r2SCAN meta-GGA run on CuAu4Zn2Ge in R-3m finished: electron occupation of the 4s subshell per germanium atom = 1.8, centre of gravity of the occupied Ge 4s states with respect to the Fermi energy = -8.40 eV, electron occupation of the 4p subshell per germanium atom = 3.2, centre of gravity of the occupied Ge 4p states with respect to the Fermi energy = -4.13 eV
r2SCAN meta-GGA run on NiPt2Au in P4mm finished: electron occupation of the 3d subshell per nickel atom = 8.7, centre of gravity of the occupied Ni 3d states with respect to the Fermi energy = -2.08 eV, electron occupation of the 5d subshell per platinum atom = 9.0, centre of gravity of the occupied Pt 5d states with respect to the Fermi energy = -3.28 eV, electron occupation of the 5d subshell per gold atom = 9.7, centre of gravity of the occupied Au 5d states with respect to the Fermi energy = -4.67 eV
r2SCAN meta-GGA run on ZnGa4Al5 in Pmmm finished: electron occupation of the 3p subshell per aluminum atom = 2.0, centre of gravity of the occupied Al 3p states with respect to the Fermi energy = -4.76 eV
r2SCAN meta-GGA run on BaSrPt4 in F-43m finished: electron occupation of the 5p subshell per barium atom = 5.9, centre of gravity of the occupied Ba 5p states with respect to the Fermi energy = -13.57 eV, electron occupation of the 5d subshell per platinum atom = 9.2, centre of gravity of the occupied Pt 5d states with respect to the Fermi energy = -3.16 eV